Simulation summary

MnPt4 (I4/m); r2SCAN meta-GGA (remark: other calculations of this phase find no net moment); total spin moment per formula unit 5.46 μB
CdSiO3 (R-3c); HSE06 hybrid DFT; magnetic moment per formula unit 0.00 μB